Calculated properties

According to r2SCAN+SOC, trigonal Al3BN2Sb2 (space group P3m1, no. 156) has a cell volume (Z = 1) of 133.5 Å³. At the vdW-DF2 level, triclinic C20H20F6O4PS12 (space group P-1, no. 2) shows a conventional cell volume (63 atoms) of 787.7 Å³. At the vdW-DF2 level, monoclinic Co-Ir-Ni compound Co4Ir2Ni3 (space group C2/m, no. 12) shows a unit-cell volume of 230.4 Å³, a number of atoms in the cell of 18 and a volume per atom of 12.80 Å³. At the OFR2 level, orthorhombic cesium platinum hydride (CsPtH2) (space group Cmcm, no. 63) shows a unit cell volume (Z = 4) of 342.1 Å³. According to DFT (r2SCAN), CaYSe2 (space group P63/mmc) has a volume of the conventional unit cell of 200.6 Å³, a number of formula units Z of 2 and a volume per atom of 25.07 Å³. At the DFT (r2SCAN) level, trigonal strontium lead selenide (SrPb2Se3) (space group P-3m1, no. 164) shows a unit cell volume of 180.7 Å³ and a number of formula units Z of 1. According to DFT-PBEsol, Ag2H2OSe (space group Pm) has a unit-cell volume (6 atoms) of 87.43 Å³. According to DFT-PBE, cubic sodium platinum chloride (Na2PtCl6) (space group Fm-3m, no. 225) has a volume of the unit cell of 924.2 Å³, a number of formula units Z of 4 and a volume per atom of 25.67 Å³. At the r2SCAN+D3(BJ) level, BaPtAs (space group P-6m2) shows a volume of the unit cell (3 atoms) of 76.80 Å³ and a volume per atom of 25.60 Å³. According to HISS, monoclinic molybdenum phosphide (Mo2P3) (space group C2/m, no. 12) has a unit-cell volume of 302.2 Å³, a number of atoms in the cell of 20 and a volume per atom of 15.11 Å³. According to DFT (r2SCAN), TiAl3-type InPd3 has a volume of the conventional unit cell of 127.9 Å³ and a number of atoms in the cell of 8. At the DFT-PBEsol level, orthorhombic tungsten aluminum nitride (W2AlN3) (space group Immm, no. 71) shows a volume of the conventional unit cell (Z = 2) of 113.1 Å³.